{"formula": "Re2N", "sg": "P63/mmc", "xc": "DFT-r2SCAN", "plasma energy in r2SCAN [eV]": 5.42, "resistivity at 300 K of a square wire 8 nm wide in r2SCAN [μΩ cm]": 30.3, "phonon-limited resistivity at 77 K by Ziman's formula in r2SCAN [μΩ cm]": 2.72, "rise of the phonon-limited resistivity with temperature at 300 K in r2SCAN [% per K]": 0.40, "Drude lifetime of the electrons at 300 K in r2SCAN [fs]": 7.6, "ratio of the highest to the lowest resistivity by direction in r2SCAN": 1.04}